Calculated properties

LiBiBr4 (space group C2/m, No. 12) by r2SCAN+rVV10 shifted to the HSE06 gap → absorption threshold for vertical transitions at α = 1 μm⁻¹ 3.28 eV, calculated onset–gap separation (E_onset − E_gap) 0.26 eV, absorption threshold for vertical transitions at α = 10 μm⁻¹ 3.77 eV, coefficient of direct absorption for 589 nm light 0.00 per μm, limiting efficiency of a 0.5-micrometre-thick solar cell based on the direct absorption spectrum 2.3 %
orthorhombic CsAlH4 by r2SCAN shifted to the HSE06 gap → absorption threshold for vertical transitions at α = 1 μm⁻¹ 6.25 eV, calculated onset–gap separation (E_onset − E_gap) 0.04 eV, absorption threshold for vertical transitions at α = 10 μm⁻¹ 6.34 eV, coefficient of direct absorption for 589 nm light 0.00 per μm, limiting efficiency of a 0.5-micrometre-thick solar cell based on the direct absorption spectrum 0.0 %
Mg3SnCl8 (space group R-3m, No. 166) by r2SCAN+rVV10 shifted to the HSE06 gap → absorption threshold for vertical transitions at α = 1 μm⁻¹ 4.47 eV, calculated onset–gap separation (E_onset − E_gap) 0.49 eV, absorption threshold for vertical transitions at α = 10 μm⁻¹ 4.56 eV, coefficient of direct absorption for 589 nm light 0.00 per μm, limiting efficiency of a 0.5-micrometre-thick solar cell based on the direct absorption spectrum 0.0 %
RbSiH5 (space group Ima2, No. 46) by r2SCAN shifted to the HSE06 gap → absorption threshold for vertical transitions at α = 1 μm⁻¹ 3.72 eV, calculated onset–gap separation (E_onset − E_gap) 0.40 eV, absorption threshold for vertical transitions at α = 10 μm⁻¹ 4.46 eV, coefficient of direct absorption for 589 nm light 0.00 per μm, limiting efficiency of a 0.5-micrometre-thick solar cell based on the direct absorption spectrum 0.4 %
Rb2KGaBr4 (space group P2/m, No. 10) by r2SCAN+rVV10 shifted to the HSE06 gap → absorption threshold for vertical transitions at α = 1 μm⁻¹ 4.34 eV, calculated onset–gap separation (E_onset − E_gap) 0.15 eV, absorption threshold for vertical transitions at α = 10 μm⁻¹ 4.82 eV, coefficient of direct absorption for 589 nm light 0.00 per μm, limiting efficiency of a 0.5-micrometre-thick solar cell based on the direct absorption spectrum 0.0 %
YAtCl2 (space group C2/m, No. 12) by r2SCAN shifted to the HSE06 gap+SOC → absorption threshold for vertical transitions at α = 1 μm⁻¹ 3.48 eV, calculated onset–gap separation (E_onset − E_gap) 0.18 eV, absorption threshold for vertical transitions at α = 10 μm⁻¹ 3.79 eV, coefficient of direct absorption for 589 nm light 0.00 per μm, limiting efficiency of a 0.5-micrometre-thick solar cell based on the direct absorption spectrum 1.2 %
CsSrCdBr5 (space group C2/c, No. 15) by r2SCAN+rVV10 shifted to the HSE06 gap → absorption threshold for vertical transitions at α = 1 μm⁻¹ 4.73 eV, calculated onset–gap separation (E_onset − E_gap) 0.06 eV, absorption threshold for vertical transitions at α = 10 μm⁻¹ 5.30 eV, coefficient of direct absorption for 589 nm light 0.00 per μm, limiting efficiency of a 0.5-micrometre-thick solar cell based on the direct absorption spectrum 0.0 %
C22H24CuN4O4 (space group P-1) by r2SCAN+rVV10 shifted to the HSE06 gap → absorption threshold for vertical transitions at α = 1 μm⁻¹ 4.32 eV, calculated onset–gap separation (E_onset − E_gap) 0.41 eV, absorption threshold for vertical transitions at α = 10 μm⁻¹ 5.22 eV, coefficient of direct absorption for 589 nm light 0.00 per μm, limiting efficiency of a 0.5-micrometre-thick solar cell based on the direct absorption spectrum 0.0 %
Rb3Ta2AsS11 (space group Cc, No. 9) by r2SCAN+rVV10 shifted to the HSE06 gap → absorption threshold for vertical transitions at α = 1 μm⁻¹ 2.85 eV, calculated onset–gap separation (E_onset − E_gap) 0.08 eV, absorption threshold for vertical transitions at α = 10 μm⁻¹ 2.91 eV, coefficient of direct absorption for 589 nm light 0.00 per μm, limiting efficiency of a 0.5-micrometre-thick solar cell based on the direct absorption spectrum 6.1 %
V2O5 (space group Pnma, No. 62) by r2SCAN+rVV10 shifted to the HSE06 gap → absorption threshold for vertical transitions at α = 1 μm⁻¹ 3.85 eV, calculated onset–gap separation (E_onset − E_gap) 0.29 eV, absorption threshold for vertical transitions at α = 10 μm⁻¹ 3.94 eV, coefficient of direct absorption for 589 nm light 0.00 per μm, limiting efficiency of a 0.5-micrometre-thick solar cell based on the direct absorption spectrum 0.2 %
corundum (Al2O3) by r2SCAN shifted to the HSE06 gap → absorption threshold for vertical transitions at α = 1 μm⁻¹ 8.14 eV, calculated onset–gap separation (E_onset − E_gap) 0.03 eV, absorption threshold for vertical transitions at α = 10 μm⁻¹ 8.69 eV, coefficient of direct absorption for 589 nm light 0.00 per μm, limiting efficiency of a 0.5-micrometre-thick solar cell based on the direct absorption spectrum 0.0 %
Na3Ni(CO3)(PO4) (space group P21/m, No. 11) by r2SCAN+U shifted to the HSE06 gap → absorption threshold for vertical transitions at α = 1 μm⁻¹ 5.65 eV, calculated onset–gap separation (E_onset − E_gap) 0.02 eV, absorption threshold for vertical transitions at α = 10 μm⁻¹ 5.98 eV, coefficient of direct absorption for 589 nm light 0.00 per μm, limiting efficiency of a 0.5-micrometre-thick solar cell based on the direct absorption spectrum 0.0 %